{"compound": "rubidium magnesium plutonium oxide Rb4MgPu3O12", "space_group": "Im-3m, No. 229", "method": "r²SCAN", "volume [Å³/atom]": 15.2}
{"compound": "intermetallic PtAg", "space_group": "P-6m2, No. 187", "method": "PBEsol", "volume [Å³/atom]": 15.6}
{"compound": "Na2PtSe2", "space_group": "Cmc21", "system": "+2.4% uniaxial strain along [010]", "method": "HSE06", "volume [Å³/atom]": 23.0}
{"compound": "MgNbIrNi", "space_group": "F-43m", "method": "LAK", "volume [Å³/atom]": 15.2}